Calculated properties

formula & space group & theory & conventional cell volume [Å³] & number of formula units Z \\
\hline
RbPBr6 & C2/m & DFT (LDA) & 482.8 & 2 \\
InBO3 & P6322 & DFT-HSE06 & 106.2 & 2 \\